Zn4S3O (space group P-43m, #215)
functional: DFT-PBE
volume of the unit cell: 144.0 Å³
number of atoms in the cell: 8
volume per atom: 18.00 Å³

Hf4Zr4Ir4CoNi3 (space group P-43m, #215)
functional: DFT-PBEsol
unit cell volume: 264.8 Å³
number of formula units Z: 1
volume per atom: 16.55 Å³

CdHgTe2 (space group R3m, #160)
functional: DFT-r2SCAN
unit cell volume (hexagonal axes): 849.1 Å³
number of formula units Z: 6

AlIn3P4 (space group P-43m, #215)
functional: MACE-MPA-0 (machine-learned potential)
unit cell volume: 200.0 Å³
number of formula units Z: 1
volume per atom: 25.00 Å³

K2OsRuF12 (space group C2)
functional: DFT-PBEsol
unit cell volume: 598.2 Å³
number of formula units Z: 2
volume per atom: 18.69 Å³

NaTi2O4 (space group P1, #1)
functional: DFT-r2SCAN
volume of the unit cell (Z = 2): 172.2 Å³
volume per atom: 12.30 Å³

Sb4Se3Te3 (space group Pm)
functional: PET-OMAD-S+D3(BJ) (machine-learned potential)
volume of the unit cell: 543.4 Å³
number of formula units Z: 2

PdAuSn8 (space group C222)
functional: PET-MAD-S 1.6 (machine-learned potential)
volume of the conventional unit cell (Z = 2): 497.8 Å³